formula, space group, functional, density-of-states mass of conduction electrons [m_e], Nc at room temperature [per cm³], energy distance from the lowest conduction band to the next [eV], effective mass of holes [m_e], hole density-of-states effective mass [m_e], effective density of states at the valence band edge at room temperature [per cm³]
CsScSn2F8, P-1, r²SCAN, 0.92, 2.2e+19, 1.16, 1.8, 2.0, 7.3e+19